Simulation summary

| Formula | Symmetry | Case | Theory | Work function [eV] |
|---|---|---|---|---|
| YCuBi2(101) surface | P4/nmm | thickness t = 8.1 Å | mBEEF | 4.14 |